{"compound": "Ni₈CoSi₂", "space_group": "Immm, no. 71", "method": "r2SCAN meta-GGA", "formation energy [eV per atom]": -0.25}